DFT results

BiNaS₂ in I4₁/amd; r²SCAN; formation energy -0.9 eV/atom